orthorhombic V4CdMg3F16 (#35) was studied in r2SCAN+U (remark: the magnetic order is undecided), where its net magnetic moment equals 6.0 μB per formula unit.
trigonal Mo2W2TiC5 (#156) was studied in r2SCAN+SOC (remark: another spin order may be lower), where its net magnetic moment equals 0.57 μB per formula unit.
hexagonal Al2Y3La3 (#187) was studied in r²SCAN (remark: the magnetic order is undecided), where its net magnetic moment equals 0.00 μB per formula unit.
trigonal Cr3TiHf2C2 (#156) was studied in PBEsol (remark: another spin order may be lower), where its net magnetic moment equals 1.43 μB per formula unit.
Within r2SCAN+U+rVV10, tetragonal Cr2CsCl4F3 (#141) is found to have a net magnetic moment of 0.00 μB per formula unit.
Within HSE06+D3, tetragonal SnGa2CdP4 (#121) is found to have a net magnetic moment of 0.00 μB per formula unit.
Sc3CoPb3Ge2 (P-62m) was studied in PBEsol+SOC (remark: another spin order may be lower), where its net magnetic moment equals 0.69 μB per formula unit.
cubic BiLu3N (#221) was studied in PBE, where its net magnetic moment equals 0.00 μB per formula unit.
monoclinic TiRbP2O7 (#14) was studied in r2SCAN+U, where its net magnetic moment equals 1.00 μB per formula unit.
RbLa2CuS4 (Cmcm) was studied in r²SCAN, where its net magnetic moment equals 0.00 μB per formula unit.
AgMg2InTe4 (I-42m) was studied in r²SCAN, where its net magnetic moment equals 0.00 μB per formula unit.
NaCl-type BiSc was studied in r²SCAN, where its net magnetic moment equals 0.00 μB per formula unit.
CuNb3O8 (P21/c) was studied in r2SCAN+rVV10, where its net magnetic moment equals 0.00 μB per formula unit.
Rb5FeO4 (Pmn21) was studied in r²SCAN, where its net magnetic moment equals 0.00 μB per formula unit.
Within r2SCAN+rVV10, orthorhombic Bi4NiY2 (#49) is found to have a net magnetic moment of 0.00 μB per formula unit.
Within PBEsol, hexagonal Re53Zr (#187) is found to have a net magnetic moment of 0.00 μB per formula unit.